Compound & Symmetry & System & Functional & Surface energy per unit area [J/m2] \\
\hline
Be4Te3Se & P-4m2 & (113) surface & r2SCAN+rVV10 & 0.71 \\
Sn3Te2S & P-3m1 & (10-10) surface & r2SCAN+rVV10 & 0.35 \\